Formula; Symmetry; Case; Method; Remark; Result
ZnBaPF; P4/nmm, #129; -; r2SCAN; -; "vibrational free energy F_vib at T = 50 K 32 meV/atom; vibrational free energy F_vib at T = 100 K 28 meV/atom; vibrational free energy F_vib at T = 200 K 10 meV/atom; vibrational free energy F_vib at T = 298 K -20 meV/atom; vibrational free energy F_vib at T = 600 K -153 meV/atom; vibrational free energy F_vib at T = 1000 K -388 meV/atom"
SrBi2F11; Ibam; -; r2SCAN; -; electronic density of states N(E_F) with SO coupling 0.24 per eV per atom
Ga2RhSc8; C2/m, #12; -; r2SCAN; -; "electric field gradient (EFG) V_zz at rhodium nuclei 7.95 ×10²¹ V/m²; electric field gradient asymmetry η at the rhodium nucleus 0.71; electric field gradient (EFG) V_zz at gallium nuclei -2.98 ×10²¹ V/m²; electric field gradient asymmetry η at the gallium nucleus 0.85; magnitude of e²qQ/h at the Ga site 12.3 MHz; highest-frequency Ga NQR line 6.85 MHz"
Sn3TeSeS; P21/m; -; r2SCAN + SOC; The undoped crystal's own electrons and holes change the coefficient by 10 μV/K or more up to 10¹⁹ per cm³ at 600 K and up to 10¹⁹ at 900 K, and the second set's often at heavier doping and lower temperature too. Those values, of which some even have their sign reversed, hang on the gap, and on giving electrons and holes the same relaxation time. r2SCAN usually makes a gap too narrow. HSE06 gives these bands a gap of 0.54 eV; "intrinsic electrical conductivity in the most conductive direction divided by the relaxation time at 300 K 0.0022 ×10¹⁸ per Ω m s; intrinsic electrical conductivity in the most conductive direction divided by the relaxation time at 600 K 0.19 ×10¹⁸ per Ω m s; intrinsic electrical conductivity in the most conductive direction divided by the relaxation time at 900 K 1.1 ×10¹⁸ per Ω m s; second-highest principal conductivity over scattering time at 300 K without doping 0.0017 ×10¹⁸ per Ω m s; second-highest principal conductivity over scattering time at 600 K without doping 0.16 ×10¹⁸ per Ω m s; second-highest principal conductivity over scattering time at 900 K without doping 0.89 ×10¹⁸ per Ω m s"
Ga2AsSb/a-Lu2O3 interface; -; -; r2SCAN with hybrid band edges; "a learned potential made the glass; this method failed its lab check"; "conduction band offset (Lu2O3 relative to Ga2AsSb) 2.14 eV; valence band offset (hole barrier) 2.95 eV"
Cu3LiK6Si2As6; R32, #155; -; an independent-particle absorption spectrum (r2SCAN, shifted to HSE06's gap); -; "theoretical energy of the absorption threshold above the fundamental gap 0.06 eV; optical anisotropy Δn (589 nm) 1.388; refractive index at 589 nm 3.26"
GaBN2; P-6m2; at 2 GPa; rev-vdW-DF2; doubtful; directional harmonic mean hole mass ⟨1/m_h*⟩⁻¹ 0.518 m₀
Sn2BeMgAs4; I-4, #82; Li substitutional on Be; r2SCAN+rVV10 with HSE06 band edges; -; "charge-state transition level (0/−) referenced to the VBM 0.04 eV; charge-state transition level (0/−) under the CBM 1.23 eV"
SnGa4Au3Ba2; P-4m2, #115; -; r2SCAN; -; "4p orbital population per Ga atom (occupied states) 2.4; centroid of the occupied Ga 4p PDOS (E_F = 0) -2.88 eV; 5s orbital population per Sn atom (occupied states) 1.4; centroid of the occupied Sn 5s PDOS (E_F = 0) -7.43 eV; 5p orbital population per Sn atom (occupied states) 2.8; centroid of the occupied Sn 5p PDOS (E_F = 0) -3.39 eV"
monoclinic HfO2; P21/c; Ca on Hf's site next to La on Hf's site; HSE06; -; "metastable charge-state transition level (2−/3−) referenced to the VBM 1.51 eV; metastable charge-state transition level (2−/3−) under the CBM 4.18 eV"
BaMgPt2Al; I-4m2; Pd substituting for Pt, 1 in 10; WC; doubtful: it includes the strain energy of another functional's geometry; ΔE_sub 0.5 eV
NiCr2; Fmmm, #69; -; PBEsol; -; minimum optical phonon frequency ω_min at the Γ point (imaginary modes negative) 90.33 cm-1
Ce3K3GeS8; R-3m, #166; -; r2SCAN+rVV10; -; "d_NN(Ge–S) 2.73 Å; d_NN(Ce–S) 2.75 Å; d_NN(K–S) 3.16 Å"
Ir3Ru3Hf2; Pmmm, #47; -; r2SCAN; -; "interband part of Im ε(ω) at a photon energy of 3 eV 15; interband part of Im ε(ω) at a photon energy of 5 eV 14"
Cm2SCl4; C2/c, #15; -; r2SCAN; -; theoretical E_gap with SO coupling 2.95 eV
Y3Sb2Te; Immm; -; r2SCAN+rVV10; -; "surface energy for the energetically favored orientation and termination 0.70 J m-2; Φ (lowest-energy face, lowest-energy termination) 3.25 eV"
InPd12Sb3; P4/mmm, #123; -; r2SCAN; -; "energy width ΔE of the hyperbolic window 0.00 eV; avg. Im ε_inter for λ from 800 to 2500 nm 36"
C10H10Cl2CdN6O2; P-1, #2; -; vdW-DF2; doubtful; directional harmonic mean hole mass ⟨1/m_h*⟩⁻¹ 2.621 m₀
KRbSbF5; Cmcm, #63; -; r2SCAN+rVV10 shifted to the HSE06 gap; -; "static refractive index n(0) 1.57; electronic contribution to the dielectric constant 2.48; refractive index at 589 nm 1.59; birefringence Δn at long wavelengths 0.058; optical anisotropy Δn (589 nm) 0.064; Abbe number (ν_d) 45"
Na2MgHgF6; R3; -0.5% uniaxial strain along [1-100]; PBEsol; -; ε(0) 7
C5H10F2N2; C2/c, #15; -; r2SCAN+rVV10; -; "d_NN(C–H) 1.09 Å; d_NN(C–F) 1.40 Å; d_NN(C–N) 1.40 Å"
TaLa3O7; Cmmm, #65; free carriers (electrons); r2SCAN + SOC; -; "maximum PF/τ at 300 K 14 ×10¹⁰ W/(m K² s); maximum PF/τ at 600 K 25 ×10¹⁰ W/(m K² s); maximum PF/τ at 900 K 37 ×10¹⁰ W/(m K² s)"
tetragonal SnF4(001) on an orthorhombic PtF4(100) substrate; -; -; r2SCAN+rVV10 with HSE06 band edges; -; "valence-band edge of SnF4 above that of PtF4 -1.61 eV; conduction-band edge of SnF4 above that of PtF4 0.63 eV"
Cu9Au2Pt; P-3m1, #164; -; PBEsol; -; formation energy from the elements -0.1 eV/atom
NaIn2VF6; R-3m; -; HSE06; -; maximum absolute local magnetic moment on V (atomic-sphere integration) 1.55 μB
Cs3SbS3; P213, #198; (100) surface plane; r2SCAN+rVV10; -; surface energy per unit area 0.2 J m-2
Cu2NiMn; P4/mmm, #123; -; r2SCAN; -; "avg. Bader vol. (Mn) 10.8 Å^3; avg. Bader vol. (Ni) 12.4 Å^3; avg. Bader vol. (Cu) 12.2 Å^3"
Ta2V4Si3C3; C2/c; -; r2SCAN; -; "volume-specific absorption cross-section σ_abs/V of a small sphere in H₂O (400–700 nm) 14 μm²/μm³; volume-specific absorption cross-section σ_abs/V of a small sphere in H₂O (700–1350 nm) 5.3 μm²/μm³"
ZnCr2(PO4)2; C2/c; -; r2SCAN+U; -; "convex hull distance ΔE_hull 96 meV/atom; theoretical density 3.77 g/cm³"
CoNiTeO6; P42nm, #102; -; r2SCAN+U; -; "slope of ln(magnetic moment) vs. ln(volume) 1.31; hydrostatic bulk modulus 194 GPa"
Zn5BeSSe5; Pm, #6; -; MACE-MPA-0+D3(BJ) (machine-learned potential); -; "G_VRH 29.10 GPa; VRH-averaged elastic modulus E 76.46 GPa; ν_H 0.314; longitudinal sound speed in the polycrystalline material 4.644 km/s; transverse sound velocity v_t of the polycrystalline aggregate 2.419 km/s; Debye temperature (elastic) 291.1 K"
Zn5Au6Mn; P2/m, #10; -; r2SCAN; -; "Drude plasma frequency 6.64 eV; rms band velocity at the Fermi level 9.94 ×10⁵ m/s; ρλ 11.7 ×10⁻¹⁶ Ω m²; minimum plasma frequency 6.05 eV; ω_p,max 7.45 eV; ρ_0λ along the best axis 9.65 ×10⁻¹⁶ Ω m²"